DFT results

| Crystal | Symmetry | Case | Method | Remark | Result |
|---|---|---|---|---|---|
| tetragonal niobium monoarsenide | I4$_{1}$md | dilute Sc impurity | r2SCAN | it replaces Nb; with a chemical potential of -1.35 eV for the replaced atom | dissolution energy from the elemental solute -1.64 eV |
| hexagonal BaAgP | P6$_{3}$/mmc | - | HSE06 + SOC | - | undoped thermopower S at 600 K with relaxation time inversely proportional to the DOS 582 uV/K; undoped thermopower S at 900 K with relaxation time inversely proportional to the DOS 415 uV/K |
| BaSiO3 | R-3m | - | r2SCAN | - | harmonic mean of the directional hole effective masses 1.899 m0 |
| tetragonal NiCrSbO$_{6}$ | P4$_{2}$nm | - | r²SCAN+U | - | size of the spin moment per nickel atom with spin-orbit interaction included 1.59 Bohr magnetons; size of the spin moment per chromium atom with spin-orbit interaction included 1.26 Bohr magnetons |